First-principles data

Within r2SCAN+D3(BJ), Zr3NbSe8 (space group R-3m) is found to have a unit cell volume (hexagonal axes) of 903.7 Å³ and a number of formula units Z of 3.

Within r2SCAN meta-GGA, SiO2 (space group Pbca) is found to have a volume of the unit cell (Z = 8) of 192.8 Å³.

Cr3Co (space group Cmcm, #63) was studied in MEAM (force field), where its unit cell volume (16 atoms) equals 185.1 Å³.

RuCo3Si8 (space group C2/m, #12) was studied in r2SCAN+rVV10, where its volume of the unit cell equals 312.5 Å³ and its number of formula units Z equals 2.

BiSb3O6 (space group Pnma, #62) was studied in r2SCAN meta-GGA, where its unit cell volume (40 atoms) equals 717.6 Å³.

RhNbO4 (space group P2/c, #13) was studied in DFT (PBEsol), where its unit cell volume equals 130.0 Å³ and its number of atoms in the cell equals 12.

Pd5Cu (space group P-6m2, #187) was studied in r2SCAN meta-GGA, where its cell volume equals 86.85 Å³ and its number of formula units Z equals 1.

Within r2SCAN+D3(BJ), ZrPdSi (space group Pnma, #62) is found to have a unit cell volume (Z = 4) of 193.9 Å³ and a volume per atom of 16.16 Å³.

Within r2SCAN meta-GGA, Co2NiIn3 (space group C2/m) is found to have a cell volume V (Z = 2) of 185.1 Å³ and a volume per atom of 15.42 Å³.

Within DFT (PBEsol), HfTiIr4Ga2 (space group Cmmm, #65) is found to have a volume of the unit cell of 236.3 Å³ and a number of formula units Z of 2.

Mg6Ir2Zn (space group P4_2/mnm, #136) was studied in r2SCAN meta-GGA, where its volume of the conventional unit cell (18 atoms) equals 302.8 Å³ and its volume per atom equals 16.82 Å³.

Mg2PbZn2Te5 (space group I-4m2, #119) was studied in PET-MAD-S 1.6 (machine-learned potential), where its unit cell volume equals 678.6 Å³ and its number of formula units Z equals 2.

Within PET-OMAD-S (machine-learned potential), marcasite-type RuAs2 (space group Pnnm) is found to have a volume of the unit cell of 99.67 Å³ and a number of formula units Z of 2.

Within BEEF-vdW, Mg2Zr3 (space group P-3m1, #164) is found to have a cell volume V of 117.0 Å³ and a number of atoms in the cell of 5.

Within r2SCAN meta-GGA, HfMnAl2 (space group Cmcm, #63) is found to have a volume of the unit cell (Z = 4) of 264.3 Å³.

Within r2SCAN meta-GGA, CsHoCdTe3 (space group Cmcm, #63) is found to have a unit cell volume (Z = 4) of 913.7 Å³.